First-principles data

1. BiZnMg<sub>14</sub> (Amm2): r²SCAN avg. Bader charge (Zn) -1.71 e, avg. Bader charge (Bi) -2.30 e
2. AlTi<sub>2</sub>HfN (Cmcm): r²SCAN avg. Bader charge (Hf) 0.98 e, avg. Bader charge (Ti) 1.18 e, avg. Bader charge (Al) -1.38 e, avg. Bader charge (N) -1.95 e
3. Mg4NiGa (I4/mcm): r²SCAN avg. Bader charge (Mg) 1.33 e, avg. Bader charge (Ni) -3.09 e, avg. Bader charge (Ga) -2.22 e
4. CaNi3AlB (P6/mmm): r²SCAN avg. Bader charge (Ca) 1.34 e, avg. Bader charge (Ni) -0.78 e, avg. Bader charge (Al) 1.33 e, avg. Bader charge (B) -0.34 e